Computed values

r²SCAN+rVV10 gives Ge1 Na4 P4 Sr2 (Cc) a DOS effective mass m_d* of the conduction band of 0.29 m_e, an effective density of states at the conduction band edge at room temperature of 4e+18 cm^-3, an energy separation between the two lowest conduction bands of 0.88 eV, an effective mass (holes) of 0.91 m_e, a DOS effective mass m*_DOS (holes) of 1.0 m_e and a VB effective density of states at room temperature of 2.7e+19 cm^-3.

HSE06 + spin-orbit coupling gives holes in Ag3NbSe2S2 (Cmm2) a Seebeck coefficient at 900 K and a carrier concentration of 1e+18 cm⁻³ of 712 μV K⁻¹, a Seebeck coefficient at 900 K and a carrier concentration of 1e+19 cm⁻³ of 514 μV K⁻¹, a Seebeck coefficient at 900 K and a carrier concentration of 1e+20 cm⁻³ of 321 μV K⁻¹ and a Seebeck coefficient at 900 K and a carrier concentration of 1e+21 cm⁻³ of 146 μV K⁻¹.

r2SCAN meta-GGA predicts that Mg2ZrN2 (P-3m1) has an unscreened plasma frequency of 4.0 eV, a Fermi-surface rms of the electron group velocity of 0.60 ×10⁶ m/s, an electronic density of states N(E_F) for both spin directions of 0.23 per eV per atom, a dimensionless electron–phonon coupling (EPC) strength λ of 0.34, a transport e-ph coupling strength (λ_tr) of 0.29 and a phonon energy at 50% of the integrated transport EPC strength λ_tr of 40 meV.

r2SCAN meta-GGA gives Co2 Mn5 (R-3m) an elastic shear modulus of 55 GPa.

HSE06 hybrid DFT predicts that the gold interstitial in amorphous AlO (atomic ratio Al:O = 40:60) (mean over sites) (remark: this method missed its lab check; a learned potential made the glass) has a vertical transition level (0 → -1) relative to the valence band maximum of 4.48 eV, a vertical trap depth below the conduction band edge for q = 0 → -1 of 0.98 eV, a vertical transition level (-1 → 0) relative to the valence band maximum of 1.83 eV and a vertical trap depth below the conduction band edge for q = -1 → 0 of 3.64 eV.

r2SCAN meta-GGA predicts that SrY2Ag2 (P4/mbm) has an imaginary dielectric function ε_2 (interband only) at 0.5 eV of 88, an imaginary dielectric function ε_2 (interband only) at 0.75 eV of 49, an imaginary dielectric function ε_2 (interband only) at 1 eV of 39, an imaginary dielectric function ε_2 (interband only) at 1.25 eV of 22, an imaginary dielectric function ε_2 (interband only) at 1.5 eV of 16 and an imaginary dielectric function ε_2 (interband only) at 2 eV of 9.1.

r2SCAN meta-GGA predicts that Fe4 Ru1 V5 (P4/mmm) has a reflectance dip wavelength of 540 nm and a dip reflectivity R_dip of 50 %.

HSE06 hybrid DFT predicts that the hydrogen interstitial in Au1 La1 O1 (P4/nmm) (remark: The perfect crystal gains by a distortion that a defect or a carrier set off in another calculation, so it is probably unstable at 0 K, and these numbers are for the undistorted form) has a (+1/0) CTL above the VBM of 0.38 eV and a (+1/0) CTL below the CBM of 0.00 eV.

DFT-LDA predicts that K2Ca2AsP (P4mm) (remark: doubtful: it includes the strain energy of another functional's geometry) has a mixing energy relative to KCaAs and KCaP in the P4/nmm structure of 1.297 meV/atom.

r2SCAN meta-GGA predicts that Cs2 F6 Pd1 Zn1 (Fm-3m) has a per-atom electron population of the occupied F(2p) states of 5.8 and a F 2p-band center vs. VBM (occupied states) of -3.13 eV.

r2SCAN meta-GGA gives CoMnCr2Se6 (R3) a D(E_F) of 0.32 per eV per atom.

r2SCAN meta-GGA predicts that As2 B1 Ga2 N1 (P3m1) has a formation energy of -0.12 eV atom⁻¹.